DFT results

With r2SCAN+rVV10, we obtain for Cs2Te2 (Pbam, No. 55) a magnetic moment of 0.00 μB/formula unit.
Calculations on UO (Fm-3m, No. 225) with vdW-DF2 yield a net moment per formula unit of 2.2 μB.
Calculations on CoNi4 (I4/m, No. 87) with HSE12 yield a net moment per formula unit of 5.36 μB.
With HISS, we obtain for SrCoS2O8 (C2/m) (remark: another spin order may be lower) a total spin moment of 3.0 μB per formula unit.
With GGA-PBE, we obtain for Sr2MnFeO6 (P4/mmm, No. 123) (remark: other calculations of this phase find no net moment) a total spin moment of 6.64 μB/formula unit.
Calculations on Sc5In2Ga2 (Cmce, No. 64) with r²SCAN yield a magnetic moment of 0.51 μB per formula unit.
Calculations on Rb4PdSbCl12 (P4/mmm, No. 123) with r2SCAN+rVV10 yield a magnetic moment per formula unit of 0.70 μB.
With GGA-PBE, we obtain for TmPt2In (Fm-3m, No. 225) (remark: 4f moments left out) a magnetic moment of 0.00 μB/formula unit.